{"formula": "Cl6NbTi", "sg": "Fm-3m", "xc": "RPBE", "conventional cell volume [Å³]": 918.9, "number of formula units Z": 4}
{"formula": "AlIn2N4Sc", "sg": "P-42m", "xc": "MACE-MPA-0+D3(BJ) (machine-learned potential)", "volume of the unit cell [Å³]": 110.7, "number of formula units Z": 1}
{"formula": "spinel cadmium aluminate", "xc": "r2SCAN meta-GGA", "unit cell volume (Z = 8) [Å³]": 587.4, "volume per atom [Å³]": 10.49}
{"formula": "MoO5Zn3", "sg": "P3", "xc": "r2SCAN meta-GGA", "unit cell volume [Å³]": 431.6, "number of atoms in the cell": 36, "volume per atom [Å³]": 11.99}
{"formula": "SbSe3Sn", "sg": "R-3", "xc": "r²SCAN+D3(BJ)", "unit cell volume (hexagonal axes) [Å³]": 858.5, "number of formula units Z": 6, "volume per atom [Å³]": 28.62}
{"formula": "In2SeTe", "sg": "Cm", "xc": "r²SCAN+D3(BJ)", "unit cell volume [Å³]": 525.9, "number of formula units Z": 4, "volume per atom [Å³]": 32.87}
{"formula": "ordered Hg0.5Zn0.5Te", "sg": "P3m1", "xc": "Stillinger-Weber (force field)", "unit cell volume (4 atoms) [Å³]": 123.5}
{"formula": "Ag3Al2Cu3", "sg": "R-3m", "xc": "r2SCAN meta-GGA", "conventional cell volume (hexagonal axes, 24 atoms) [Å³]": 345.2}
{"formula": "InTaTe4", "sg": "P2/c", "xc": "MS-B86bl", "volume of the conventional unit cell [Å³]": 374.1, "number of formula units Z": 2, "volume per atom [Å³]": 31.17}
{"formula": "O40SnSr24Ti7", "sg": "I-4m2", "xc": "r²SCANh", "unit cell volume [Å³]": 2183, "number of atoms in the cell": 144, "volume per atom [Å³]": 15.16}
{"formula": "MoN6Ti4Zr", "sg": "P3m1", "xc": "PET-OMAD-S (machine-learned potential)", "unit cell volume [Å³]": 117.3, "number of atoms in the cell": 12, "volume per atom [Å³]": 9.777}
{"formula": "aluminum nitride", "sg": "R-3", "xc": "r2SCAN meta-GGA", "unit cell volume (hexagonal axes, 36 atoms) [Å³]": 426.6}
{"formula": "LiNaTe2", "sg": "P3m1", "xc": "DFT (PBEsol)", "unit cell volume [Å³]": 223.4, "number of formula units Z": 2}
{"formula": "KTaO3", "sg": "Pm-3m", "xc": "r2SCAN meta-GGA", "cell volume (5 atoms) [Å³]": 63.80}
{"formula": "Ag2As4Mg2Sr3", "sg": "P-3m1", "xc": "r2SCAN meta-GGA", "volume of the unit cell (11 atoms) [Å³]": 275.8}
{"formula": "C18H10Cl2", "sg": "P-1", "xc": "HSE06+D3", "volume of the unit cell [Å³]": 643.4, "number of atoms in the cell": 60, "volume per atom [Å³]": 10.72}